When the 155Gd Mössbauer spectrum of GdAg2Zn3 [P6/mmm] is calculated with DFT (r2SCAN), the Gd IS (vs. SmPd<sub>3</sub> source) is 0.49 mm/s, the gadolinium nuclear quadrupole coupling e²Qq is 3.39 mm/s, the Gd-site V<sub>zz</sub> is 7.71 ×10²¹ V/m² and the gadolinium electric field gradient (EFG) asymmetry parameter is 0.00.